Simulation summary

## RuMnAs (P-62m, #189)
r²SCAN results
Fermi-level DOS projected onto Mn 3d orbitals (per eV per Mn atom): 0.16
Fermi-level DOS projected onto Ru 4d orbitals (per eV per Ru atom): 0.31
Fermi-level DOS projected onto As 4s orbitals (per eV per As atom): 0.013
Fermi-level DOS projected onto As 4p orbitals (per eV per As atom): 0.077

## UCe3O8 (R-3m, #166)
r2SCAN+U results
Fermi-level DOS projected onto Ce 5d orbitals (per eV per Ce atom): 0.015
Fermi-level DOS projected onto Ce 4f orbitals (per eV per Ce atom): 1.66
Fermi-level DOS projected onto U 6d orbitals (per eV per U atom): 0.008
Fermi-level DOS projected onto U 5f orbitals (per eV per U atom): 0.097
Fermi-level DOS projected onto O 2p orbitals (per eV per O atom): 0.015

## PtCu3 (I4/mmm)
r²SCAN results
Fermi-level DOS projected onto Pt 5d orbitals (per eV per Pt atom): 0.28
Fermi-level DOS projected onto Cu 3d orbitals (per eV per Cu atom): 0.13

## ScPdAl (P-62m)
r²SCAN results
Fermi-level DOS projected onto Sc 3d orbitals (per eV per Sc atom): 0.97
Fermi-level DOS projected onto Pd 4d orbitals (per eV per Pd atom): 0.16
Fermi-level DOS projected onto Al 3p orbitals (per eV per Al atom): 0.70

## MoWVNb (F-43m, #216)
r²SCAN results
Fermi-level DOS projected onto Nb 4d orbitals (per eV per Nb atom): 0.61
Fermi-level DOS projected onto V 3d orbitals (per eV per V atom): 1.00
Fermi-level DOS projected onto W 5d orbitals (per eV per W atom): 0.38
Fermi-level DOS projected onto Mo 4d orbitals (per eV per Mo atom): 0.42

## Nb4TiS8 (P63/mmc, #194)
r²SCAN results
Fermi-level DOS projected onto Ti 3d orbitals (per eV per Ti atom): 1.56
Fermi-level DOS projected onto Nb 4d orbitals (per eV per Nb atom): 0.21
Fermi-level DOS projected onto S 3p orbitals (per eV per S atom): 0.047

## SnRhSb (P21/c, #14)
r²SCAN results
Fermi-level DOS projected onto Rh 4d orbitals (per eV per Rh atom): 0.60
Fermi-level DOS projected onto Sn 5s orbitals (per eV per Sn atom): 0.046
Fermi-level DOS projected onto Sn 5p orbitals (per eV per Sn atom): 0.34
Fermi-level DOS projected onto Sb 5s orbitals (per eV per Sb atom): 0.024
Fermi-level DOS projected onto Sb 5p orbitals (per eV per Sb atom): 0.39

## Cr2CoPd9 (P4/mmm)
r²SCAN results
Fermi-level DOS projected onto Cr 3d orbitals (per eV per Cr atom): 1.36
Fermi-level DOS projected onto Co 3d orbitals (per eV per Co atom): 1.66
Fermi-level DOS projected onto Pd 4d orbitals (per eV per Pd atom): 1.05

## Al2ZnPt4La (R-3m, #166)
r²SCAN results
Fermi-level DOS projected onto La 5d orbitals (per eV per La atom): 0.46
Fermi-level DOS projected onto La 4f orbitals (per eV per La atom): 0.079
Fermi-level DOS projected onto Pt 5d orbitals (per eV per Pt atom): 0.16
Fermi-level DOS projected onto Zn 3d orbitals (per eV per Zn atom): 0.009
Fermi-level DOS projected onto Al 3p orbitals (per eV per Al atom): 0.38

## MgBiBa2Se5 (Cmc21, #36)
r2SCAN+rVV10 results
Fermi-level DOS projected onto Ba 5d orbitals (per eV per Ba atom): 0.093
Fermi-level DOS projected onto Bi 6s orbitals (per eV per Bi atom): 0.35
Fermi-level DOS projected onto Bi 6p orbitals (per eV per Bi atom): 0.069
Fermi-level DOS projected onto Se 4p orbitals (per eV per Se atom): 0.91

## AlNb4GeC2 (P-6m2, #187)
r²SCAN results
Fermi-level DOS projected onto Nb 4d orbitals (per eV per Nb atom): 0.47
Fermi-level DOS projected onto Al 3p orbitals (per eV per Al atom): 0.088
Fermi-level DOS projected onto Ge 4s orbitals (per eV per Ge atom): 0.014
Fermi-level DOS projected onto Ge 4p orbitals (per eV per Ge atom): 0.26
Fermi-level DOS projected onto C 2p orbitals (per eV per C atom): 0.061

## Pb2NaCs3F9 (P-3m1, #164)
r²SCAN results
Fermi-level DOS projected onto Pb 6s orbitals (per eV per Pb atom): 0.71
Fermi-level DOS projected onto Pb 6p orbitals (per eV per Pb atom): 0.023
Fermi-level DOS projected onto F 2p orbitals (per eV per F atom): 0.22

## NH4CuCl3 (P-4m2, #115)
r2SCAN+U results
Fermi-level DOS projected onto N 2p orbitals (per eV per N atom): 0.001
Fermi-level DOS projected onto H 1s orbitals (per eV per H atom): 0.00
Fermi-level DOS projected onto Cu 3d orbitals (per eV per Cu atom): 0.43
Fermi-level DOS projected onto Cl 3p orbitals (per eV per Cl atom): 0.22

## MgPt2In2 (Pmmn)
r²SCAN results
Fermi-level DOS projected onto Pt 5d orbitals (per eV per Pt atom): 0.30
Fermi-level DOS projected onto In 5s orbitals (per eV per In atom): 0.080
Fermi-level DOS projected onto In 5p orbitals (per eV per In atom): 0.44

## BaSr2Ag6 (P6/mmm)
r²SCAN results
Fermi-level DOS projected onto Ba 5d orbitals (per eV per Ba atom): 0.50
Fermi-level DOS projected onto Sr 4d orbitals (per eV per Sr atom): 0.43
Fermi-level DOS projected onto Ag 4d orbitals (per eV per Ag atom): 0.025

## TiP (P63/mmc)
r²SCAN results
Fermi-level DOS projected onto Ti 3d orbitals (per eV per Ti atom): 1.33
Fermi-level DOS projected onto P 3p orbitals (per eV per P atom): 0.056

## Nb5SrBa2O15 (P4/mbm, #127)
r²SCAN results
Fermi-level DOS projected onto Ba 5d orbitals (per eV per Ba atom): 0.010
Fermi-level DOS projected onto Sr 4d orbitals (per eV per Sr atom): 0.011
Fermi-level DOS projected onto Nb 4d orbitals (per eV per Nb atom): 0.47
Fermi-level DOS projected onto O 2p orbitals (per eV per O atom): 0.016

## Cs3LiU2Te6 (C2/m)
r2SCAN+rVV10 results
Fermi-level DOS projected onto U 6d orbitals (per eV per U atom): 0.060
Fermi-level DOS projected onto U 5f orbitals (per eV per U atom): 0.96
Fermi-level DOS projected onto Te 5s orbitals (per eV per Te atom): 0.004
Fermi-level DOS projected onto Te 5p orbitals (per eV per Te atom): 0.066

## FeMnGe (Pnma, #62)
r²SCAN results
Fermi-level DOS projected onto Mn 3d orbitals (per eV per Mn atom): 0.30
Fermi-level DOS projected onto Fe 3d orbitals (per eV per Fe atom): 0.35
Fermi-level DOS projected onto Ge 4s orbitals (per eV per Ge atom): 0.028
Fermi-level DOS projected onto Ge 4p orbitals (per eV per Ge atom): 0.17

## ZnRhFeV (F-43m, #216)
r²SCAN results
Fermi-level DOS projected onto V 3d orbitals (per eV per V atom): 0.45
Fermi-level DOS projected onto Fe 3d orbitals (per eV per Fe atom): 0.92
Fermi-level DOS projected onto Rh 4d orbitals (per eV per Rh atom): 0.35
Fermi-level DOS projected onto Zn 3d orbitals (per eV per Zn atom): 0.015

## CaLaPd5Si2 (P4/mmm)
r²SCAN results
Fermi-level DOS projected onto Ca 3d orbitals (per eV per Ca atom): 0.42
Fermi-level DOS projected onto La 5d orbitals (per eV per La atom): 0.28
Fermi-level DOS projected onto La 4f orbitals (per eV per La atom): 0.045
Fermi-level DOS projected onto Pd 4d orbitals (per eV per Pd atom): 0.21
Fermi-level DOS projected onto Si 3p orbitals (per eV per Si atom): 0.58

## Zn2Rh3W (P4/mmm, #123)
r²SCAN results
Fermi-level DOS projected onto W 5d orbitals (per eV per W atom): 0.80
Fermi-level DOS projected onto Rh 4d orbitals (per eV per Rh atom): 0.61
Fermi-level DOS projected onto Zn 3d orbitals (per eV per Zn atom): 0.021

## La4GeBiN (Cmcm, #63)
r2SCAN+rVV10 results
Fermi-level DOS projected onto La 5d orbitals (per eV per La atom): 0.70
Fermi-level DOS projected onto La 4f orbitals (per eV per La atom): 0.075
Fermi-level DOS projected onto Ge 4s orbitals (per eV per Ge atom): 0.006
Fermi-level DOS projected onto Ge 4p orbitals (per eV per Ge atom): 0.18
Fermi-level DOS projected onto Bi 6s orbitals (per eV per Bi atom): 0.004
Fermi-level DOS projected onto Bi 6p orbitals (per eV per Bi atom): 0.061

## MnNbP (P21/m, #11)
r²SCAN results
Fermi-level DOS projected onto Nb 4d orbitals (per eV per Nb atom): 0.61
Fermi-level DOS projected onto Mn 3d orbitals (per eV per Mn atom): 0.59
Fermi-level DOS projected onto P 3p orbitals (per eV per P atom): 0.076